Task: estimate the r2SCAN + SOC result for holes in Ba3GeO5 in I4/mcm.
Answer: maximum power factor divided by relaxation time at room temperature 43 ×10¹⁰ W/(m K² s), maximum power factor divided by relaxation time at 600 K 75 ×10¹⁰ W/(m K² s) and maximum power factor divided by relaxation time at 900 K 87 ×10¹⁰ W/(m K² s)

Q: What does HSE06 + SOC give for mobile electrons in La4Ge3 in I-43d?
A: The maximum S²σ/τ at 600 K for abs(S) ≥ 100 μV/K is 23 ×10¹⁰ W/(m K² s).